DFT results

Q: What does r²SCAN give for Nb3TiN4 (Pm-3m, cubic)?
A: The magnetic moment per formula unit is 0.00 μB.

Task: estimate the r²SCAN result for NiBi2O4 (P4/ncc, tetragonal).
Answer: net moment 0.00 μB/formula unit

Q: What does r²SCAN give for Sn7AuPt8S8 (P1, triclinic)?
A: The net magnetic moment is 0.00 μB/formula unit.

Q: What does HSEsol give for CuThAsSe (P2_1/c, monoclinic)?
A: The total magnetic moment is 0.00 μB/formula unit.

Q: What does r²SCAN give for IrBa3O7 (P4/mbm, tetragonal)?
A: The net moment per formula unit is 1.00 μB.

Q: What does r²SCAN give for Zn4Ti (R-3m, rhombohedral)?
A: The total spin moment is 0.00 μB per formula unit.

Q: What does r2SCANh give for Al4Si3O12 (I222, orthorhombic)?
A: The net magnetic moment is 0.00 μB/formula unit.

Q: What does LDA give for Ca2Fe4B4ON (Cmmm) (remark: another spin order may be lower)?
A: The magnetic moment per formula unit is 5.09 μB.

Task: estimate the LDA result for MnTlCs2Cl6 (Fm-3m, cubic) (remark: other calculations of this phase find no net moment).
Answer: net magnetic moment per f.u. 4.0 μB

Q: What does optB88-vdW give for cubic spinel cadmium chromite (remark: in its own antiferromagnetic order)?
A: The magnetic moment is 0.00 μB per formula unit.

Task: estimate the optB88-vdW result for VMo2Se6 (C2/m, monoclinic).
Answer: magnetic moment per formula unit 0.43 μB

Task: estimate the PBE result for EuB2C2 (I4/mcm, tetragonal).
Answer: net moment 0.00 μB/formula unit